RbMgCd3Sb3 in Pmm2 / r2SCAN+rVV10 / CBM effective mass 0.21 m0
TlSb(CO3)2 in C2/c / r2SCAN+rVV10 / CBM effective mass 0.82 m0
Sr2LaBiO6 in R-3 / r2SCAN+rVV10 / CBM effective mass 0.68 m0
Cs2BO3 in P63/mmc / r2SCAN / CBM effective mass 11.00 m0
YScGaN3 in Imm2, under 2.5 GPa pressure / r2SCAN / CBM effective mass 0.38 m0
Rb2Hg2UBr6 in C2/m / r2SCAN+rVV10 / CBM effective mass 36.00 m0
Rb2BaPu3O12 in R-3m / r2SCAN / CBM effective mass 9.00 m0
CsZnBr3 in C2/m / r2SCAN+rVV10 / CBM effective mass 0.38 m0